According to r²SCAN, MnRhP in Pnma has a formation energy from the elements of -0.8 eV/atom.

At the HSE level, sodium trifluoroberyllate (NaBeF₃) in P2₁2₁2₁, no. 19 shows a calculated E_g of 9.6 eV.

At the the RPA on formation and cohesion (on PBEsol's orbitals) level, CuBe in Pm-3m shows a formation energy from exact exchange plus RPA correlation (EXX+RPA) of -0.10 eV/atom and a cohesive energy in the random-phase approximation of 3.30 eV/atom.

At the r²SCAN level, SrGaGeH in P3m1, no. 156 shows a clamped-ion permittivity ε_∞ computed with the r2SCAN functional of 13.30.